First-principles data

When Ba3MgIr2O9 (P-3m1) (at 300 K) is calculated with r2SCAN, the frequency at which the normalised accumulated lattice thermal conductivity for 100 nm crystallites reaches 50% is 78 cm⁻¹ and the frequency at which the normalised accumulated lattice thermal conductivity for 100 nm crystallites reaches 90% is 191 cm⁻¹. We ran r2SCAN on TaMnIrAl (F-43m) (at 300 K) and found that its frequency at which the normalised accumulated lattice thermal conductivity for 100 nm crystallites reaches 50% is 101 cm⁻¹ and its frequency at which the normalised accumulated lattice thermal conductivity for 100 nm crystallites reaches 90% is 180 cm⁻¹. We ran r2SCAN on In$_6$O$_{12}$Re (R-3) (temperature: 300 K) and found that its frequency at which the normalised accumulated lattice thermal conductivity for 100 nm crystallites reaches 50% is 63 cm⁻¹ and its frequency at which the normalised accumulated lattice thermal conductivity for 100 nm crystallites reaches 90% is 347 cm⁻¹. We ran r2SCAN+U on La2MnTiO6 (P21/c) (at 600 K) and found that its frequency at which the normalised accumulated lattice thermal conductivity for 100 nm crystallites reaches 50% is 58 cm⁻¹ and its frequency at which the normalised accumulated lattice thermal conductivity for 100 nm crystallites reaches 90% is 226 cm⁻¹. When MgN$_2$Zr (I4$_1$/amd) (temperature: 300 K) is calculated with r2SCAN, the frequency at which the normalised accumulated lattice thermal conductivity for 100 nm crystallites reaches 50% is 134 cm⁻¹ and the frequency at which the normalised accumulated lattice thermal conductivity for 100 nm crystallites reaches 90% is 409 cm⁻¹. When AgCr$_2$Se$_4$ (Fd-3m) (temperature: 600 K) is calculated with r2SCAN, the frequency at which the normalised accumulated lattice thermal conductivity for 100 nm crystallites reaches 50% is 44 cm⁻¹ and the frequency at which the normalised accumulated lattice thermal conductivity for 100 nm crystallites reaches 90% is 121 cm⁻¹. We ran r2SCAN+U on Ni$_2$O$_7$Y$_2$ (Fd-3m) (temperature: 300 K) and found that its frequency at which the normalised accumulated lattice thermal conductivity for 100 nm crystallites reaches 50% is 106 cm⁻¹ and its frequency at which the normalised accumulated lattice thermal conductivity for 100 nm crystallites reaches 90% is 332 cm⁻¹. We ran r2SCAN+rVV10 on SeSr$_2$Te (R-3m) (temperature: 300 K) and found that its frequency at which the normalised accumulated lattice thermal conductivity for 100 nm crystallites reaches 50% is 73 cm⁻¹ and its frequency at which the normalised accumulated lattice thermal conductivity for 100 nm crystallites reaches 90% is 118 cm⁻¹. When half-Heusler HfRhSb (F-43m) (temperature: 600 K) is calculated with r2SCAN, the frequency at which the normalised accumulated lattice thermal conductivity for 100 nm crystallites reaches 50% is 90 cm⁻¹ and the frequency at which the normalised accumulated lattice thermal conductivity for 100 nm crystallites reaches 90% is 152 cm⁻¹. When CsErS$_4$Si (P2$_1$2$_1$2$_1$) (temperature: 600 K) is calculated with r2SCAN+rVV10, the frequency at which the normalised accumulated lattice thermal conductivity for 100 nm crystallites reaches 50% is 43 cm⁻¹ and the frequency at which the normalised accumulated lattice thermal conductivity for 100 nm crystallites reaches 90% is 173 cm⁻¹. When NaS$_2$Tl (R-3m) (temperature: 300 K) is calculated with r2SCAN, the frequency at which the normalised accumulated lattice thermal conductivity for 100 nm crystallites reaches 50% is 63 cm⁻¹ and the frequency at which the normalised accumulated lattice thermal conductivity for 100 nm crystallites reaches 90% is 166 cm⁻¹. When MnNbO$_3$ (P-1) (temperature: 300 K) is calculated with r2SCAN+U, the frequency at which the normalised accumulated lattice thermal conductivity for 100 nm crystallites reaches 50% is 89 cm⁻¹ and the frequency at which the normalised accumulated lattice thermal conductivity for 100 nm crystallites reaches 90% is 249 cm⁻¹. We ran r2SCAN on LiDyP4O12 (C2/c) (at 300 K) and found that its frequency at which the normalised accumulated lattice thermal conductivity for 100 nm crystallites reaches 50% is 63 cm⁻¹ and its frequency at which the normalised accumulated lattice thermal conductivity for 100 nm crystallites reaches 90% is 331 cm⁻¹. When Dy$_2$OS$_2$ (P2$_1$/c) (temperature: 600 K) is calculated with r2SCAN, the frequency at which the normalised accumulated lattice thermal conductivity for 100 nm crystallites reaches 50% is 53 cm⁻¹ and the frequency at which the normalised accumulated lattice thermal conductivity for 100 nm crystallites reaches 90% is 157 cm⁻¹. When double perovskite La$_2$MgO$_6$Pt (temperature: 600 K) is calculated with r2SCAN, the frequency at which the normalised accumulated lattice thermal conductivity for 100 nm crystallites reaches 50% is 62 cm⁻¹ and the frequency at which the normalised accumulated lattice thermal conductivity for 100 nm crystallites reaches 90% is 217 cm⁻¹. When Sr5Bi2Te2S6 (P-3m1) (at 300 K) is calculated with r2SCAN+rVV10, the frequency at which the normalised accumulated lattice thermal conductivity for 100 nm crystallites reaches 50% is 58 cm⁻¹ and the frequency at which the normalised accumulated lattice thermal conductivity for 100 nm crystallites reaches 90% is 147 cm⁻¹. When CuMo2SbO8 (C2/c) (at 300 K) is calculated with r2SCAN, the frequency at which the normalised accumulated lattice thermal conductivity for 100 nm crystallites reaches 50% is 71 cm⁻¹ and the frequency at which the normalised accumulated lattice thermal conductivity for 100 nm crystallites reaches 90% is 517 cm⁻¹. We ran r2SCAN on triclinic KPr(SO4)2 (No. 2) (T/K = 600) and found that its frequency at which the normalised accumulated lattice thermal conductivity for 100 nm crystallites reaches 50% is 53 cm⁻¹ and its frequency at which the normalised accumulated lattice thermal conductivity for 100 nm crystallites reaches 90% is 247 cm⁻¹. When PSSm (Pnma) (temperature: 600 K) is calculated with r2SCAN, the frequency at which the normalised accumulated lattice thermal conductivity for 100 nm crystallites reaches 50% is 75 cm⁻¹ and the frequency at which the normalised accumulated lattice thermal conductivity for 100 nm crystallites reaches 90% is 157 cm⁻¹. When Ga$_2$GeS (I-42d) (temperature: 600 K) is calculated with r2SCAN, the frequency at which the normalised accumulated lattice thermal conductivity for 100 nm crystallites reaches 50% is 57 cm⁻¹ and the frequency at which the normalised accumulated lattice thermal conductivity for 100 nm crystallites reaches 90% is 126 cm⁻¹. When Bi$_2$MnSe$_4$ (C2/m) (temperature: 300 K) is calculated with r2SCAN+rVV10, the frequency at which the normalised accumulated lattice thermal conductivity for 100 nm crystallites reaches 50% is 33 cm⁻¹ and the frequency at which the normalised accumulated lattice thermal conductivity for 100 nm crystallites reaches 90% is 109 cm⁻¹. We ran r2SCAN+rVV10 on CrInSe$_3$ (Pnma) (temperature: 300 K) and found that its frequency at which the normalised accumulated lattice thermal conductivity for 100 nm crystallites reaches 50% is 51 cm⁻¹ and its frequency at which the normalised accumulated lattice thermal conductivity for 100 nm crystallites reaches 90% is 91 cm⁻¹. We ran r2SCAN on O$_2$RbSc (P6$_3$/mmc) (temperature: 300 K) and found that its frequency at which the normalised accumulated lattice thermal conductivity for 100 nm crystallites reaches 50% is 125 cm⁻¹ and its frequency at which the normalised accumulated lattice thermal conductivity for 100 nm crystallites reaches 90% is 298 cm⁻¹. We ran r2SCAN+rVV10 on Se$_3$Y$_2$ (Fddd) (temperature: 600 K) and found that its frequency at which the normalised accumulated lattice thermal conductivity for 100 nm crystallites reaches 50% is 44 cm⁻¹ and its frequency at which the normalised accumulated lattice thermal conductivity for 100 nm crystallites reaches 90% is 114 cm⁻¹.